r2SCAN+rVV10 gives ordered PtTe1.5S0.5 (C2/m, monoclinic) (remark: metallic, and in good metals electrons carry most of the heat) a bulk over shear modulus of 1.66, a longitudinal sound speed of 2.47 km/s, a transverse sound speed of 1.43 km/s, a mean sound speed of 1.59 km/s, a Debye temperature of 159 K and a minimum lattice thermal conductivity of 0.34 W/(m K). BEEF-vdW gives a Pb atom occupying an In lattice site (next to 1 As and 3 P) in In2Ga4PAs5 (P3m1, trigonal) (12.5% Pb) (remark: doubtful: the moment doesn't fit the electron count, so bands are partly filled on this k-mesh) a calculated gap between filled and empty levels of 0.000 eV. r2SCAN+rVV10 gives Ag2CdGeTe2Se2 (C2, monoclinic) a band centre from the valence band top (filled shells, Se 4p) of -3.11 eV. r2SCAN+rVV10 gives C26H16N6 (P-1) a bulk over shear modulus of 2.83, a longitudinal sound speed of 3.61 km/s, a transverse sound speed of 1.77 km/s, a mean sound speed of 1.98 km/s, a Debye temperature of 270 K and a minimum lattice thermal conductivity of 0.83 W/(m K). r2SCAN+U gives TlBe2PuF8 (P-1, triclinic) a mean Bader charge (Tl) of 0.92 e, a mean Bader charge (Be) of 1.78 e, a mean Bader charge (Pu) of 2.38 e and a mean Bader charge (F) of -0.86 e. r2SCAN gives Zr6IrSb2 (P-62m, hexagonal) (+2.4% biaxial strain in the (0001) plane) a calculated band gap of 0.00 eV. r2SCAN+rVV10 predicts that amorphous Si55La30Ti10B5 oxide (remark: a learned potential made the glass; this method failed its lab check; its conductivities tend to be low) has a Allen-Feldman thermal conductivity (600 K) of 0.772 W/(m K). r2SCAN+rVV10 gives ZnGaAlTe3Se (P1, triclinic) a field gradient Vzz (Se) of -17.9 ×10²¹ V/m² and a field gradient's asymmetry (Se) of 0.62.